Simulation summary

monocalcium aluminate in C222₁, #20 was studied in G₀W₀@r2SCAN, before the exciton, where its calculated QP gap Eg (G₀W₀, no e–h interaction) equals 6.81 eV.